First-principles data

PBE+D3(BJ) gives an atomically thin sheet of Mo2WS3Se3 (space group #8) (1L) a cleaving energy of 0.54 J m⁻².
optB88-vdW gives MoWGe2Si2 (space group #123) a DOS within ~0.2 eV of EF of 0.176 states/eV per atom.
r2SCAN gives AlTcHf2 (space group #225) a heat of formation of -0.45 eV per atom.
HSE06 gives ZnTlCl3 (space group #62) a calculated E_gap of 4.47 eV.